Compound	Space group	Theory	Effective DOS Nv (T = 300 K) [cm⁻³]	Energy offset ΔE to the next same-spin valence band [eV]	Splitting between the highest spin-up and highest spin-down valence states [eV]
SrCoRuO₅ (strontium cobalt ruthenium oxide)	C2/c	r2SCAN+U	2.7e+20	0.30	0.73